r2SCAN+rVV10 run on NaSmTe₂ (R3̄m), for T = 300 K finished: frequency below which phonons contribute 50% of κL in 100 nm grains = 52 cm⁻¹, frequency below which phonons contribute 90% of κL in 100 nm grains = 110 cm⁻¹
r2SCAN+rVV10 run on YBiSe₃ (P2₁/m), for T = 300 K finished: frequency below which phonons contribute 50% of κL in 100 nm grains = 38 cm⁻¹, frequency below which phonons contribute 90% of κL in 100 nm grains = 129 cm⁻¹